First-principles data

Compound & Symmetry & Method & First moment of the normalized cobalt partial phonon density of states [cm⁻¹] & First moment of the normalized tantalum partial phonon density of states [cm⁻¹] & First moment of the normalized tellurium partial phonon density of states [cm⁻¹] \\
\hline
CoTaTe$_{2}$ & #156 & r²SCAN+rVV10 & 242 & 139 & 128 \\